First-principles data

Task: estimate the r²SCAN result for AlCoLa<sub>3</sub>S<sub>7</sub> in P6<sub>3</sub>, #173.
Answer: entropy of lattice vibrations at 50 K 40 J/(mol K), entropy of lattice vibrations at 100 K 124 J/(mol K), entropy of lattice vibrations at 200 K 271 J/(mol K), entropy of lattice vibrations at 298 K 376 J/(mol K), entropy of lattice vibrations at 600 K 575 J/(mol K) and entropy of lattice vibrations at 1000 K 725 J/(mol K)

Q: What does r²SCAN give for Fe<sub>4</sub>ZrP<sub>2</sub> in P4<sub>2</sub>/mnm, #136?
A: The entropy of lattice vibrations at 50 K is 12.6 J/(mol K), the entropy of lattice vibrations at 100 K is 51.8 J/(mol K), the entropy of lattice vibrations at 200 K is 129.5 J/(mol K), the entropy of lattice vibrations at 298 K is 188.3 J/(mol K), the entropy of lattice vibrations at 600 K is 303.1 J/(mol K) and the entropy of lattice vibrations at 1000 K is 390.6 J/(mol K).

Task: estimate the r²SCAN result for HfNa<sub>2</sub>Si<sub>2</sub>O<sub>7</sub> in P-1, #2.
Answer: entropy of lattice vibrations at 50 K 14 J/(mol K), entropy of lattice vibrations at 100 K 58 J/(mol K), entropy of lattice vibrations at 200 K 149 J/(mol K), entropy of lattice vibrations at 298 K 224 J/(mol K), entropy of lattice vibrations at 600 K 394 J/(mol K) and entropy of lattice vibrations at 1000 K 535 J/(mol K)

Task: estimate the r²SCAN result for RbInSe<sub>2</sub>O<sub>8</sub> in R-3, #148.
Answer: entropy of lattice vibrations at 50 K 40 J/(mol K), entropy of lattice vibrations at 100 K 103 J/(mol K), entropy of lattice vibrations at 200 K 209 J/(mol K), entropy of lattice vibrations at 298 K 290 J/(mol K), entropy of lattice vibrations at 600 K 464 J/(mol K) and entropy of lattice vibrations at 1000 K 608 J/(mol K)

Task: estimate the r2SCAN+rVV10 result for In<sub>2</sub>Ba<sub>4</sub>Te<sub>2</sub>S<sub>5</sub> in P4/mbm, #127.
Answer: entropy of lattice vibrations at 50 K 83 J/(mol K), entropy of lattice vibrations at 100 K 214 J/(mol K), entropy of lattice vibrations at 200 K 400 J/(mol K), entropy of lattice vibrations at 298 K 520 J/(mol K), entropy of lattice vibrations at 600 K 741 J/(mol K) and entropy of lattice vibrations at 1000 K 906 J/(mol K)

Q: What does r²SCAN give for YNaSiS<sub>4</sub> in P2<sub>1</sub>, #4?
A: The entropy of lattice vibrations at 50 K is 22.4 J/(mol K), the entropy of lattice vibrations at 100 K is 68.6 J/(mol K), the entropy of lattice vibrations at 200 K is 148.4 J/(mol K), the entropy of lattice vibrations at 298 K is 206.5 J/(mol K), the entropy of lattice vibrations at 600 K is 319.9 J/(mol K) and the entropy of lattice vibrations at 1000 K is 407.4 J/(mol K).

Q: What does r²SCAN give for IrMgLa<sub>2</sub>O<sub>6</sub> in P2<sub>1</sub>/c, #14?
A: The entropy of lattice vibrations at 50 K is 16 J/(mol K), the entropy of lattice vibrations at 100 K is 58 J/(mol K), the entropy of lattice vibrations at 200 K is 145 J/(mol K), the entropy of lattice vibrations at 298 K is 218 J/(mol K), the entropy of lattice vibrations at 600 K is 373 J/(mol K) and the entropy of lattice vibrations at 1000 K is 495 J/(mol K).

Q: What does r²SCAN give for CaSeO3 in P21/c?
A: The entropy of lattice vibrations at 50 K is 7.5 J/(mol K), the entropy of lattice vibrations at 100 K is 29.0 J/(mol K), the entropy of lattice vibrations at 200 K is 73.5 J/(mol K), the entropy of lattice vibrations at 298 K is 109.0 J/(mol K), the entropy of lattice vibrations at 600 K is 184.0 J/(mol K) and the entropy of lattice vibrations at 1000 K is 244.5 J/(mol K).